Tb3Mn2C6 (P63/m) / r2SCAN / Curie temperature without 4f moments 765 K / mean field temperature without 4f moments 1150 K / Curie Weiss temperature without 4f moments 1120 K / magnon bandwidth 543 meV